phosphorus oxynitride (PON) (space group P1̄) | r²SCAN+rVV10 | cell volume: 265.3 Å³ | number of formula units Z: 6
Gd₂Ru₃Al (space group P6₃/mmc) | DFT (r2SCAN) | volume of the conventional unit cell: 218.5 Å³ | number of formula units Z: 2